Computed values

PBEsol+DMFT run on Co3Ni(111) in Pm-3m, d_slab = 6.0 Å finished: linear specific heat coefficient γ = 105.92 mJ/(mol K²)
r2SCAN+U run on CrP4O12 in P-1 finished: S_vib at 50 K = 19 J/(mol K), S_vib at 100 K = 60 J/(mol K), S_vib at 200 K = 158 J/(mol K), S_vib at 298 K = 248 J/(mol K), S_vib at 600 K = 466 J/(mol K), S_vib at 1000 K = 660 J/(mol K)